Computed values

OFR2 predicts that GaTaO4 in F-43m has a cell volume of 601.7 Å³, a number of atoms in the cell of 24 and a volume per atom of 25.07 Å³. r2SCAN+D3(BJ) predicts that In₃Ga₃S₂Se₄ in Cm, #8 has a cell volume of 627.4 Å³, a number of formula units Z of 2 and a volume per atom of 26.14 Å³. PET-OMat-S (machine-learned potential) gives W₃Mo in I4/mmm, #139 a cell volume of 257.2 Å³, a number of formula units Z of 4 and a volume per atom of 16.08 Å³. LAK predicts that LiNbFeSn in F-43m, #216 has a cell volume (16 atoms) of 239.3 Å³.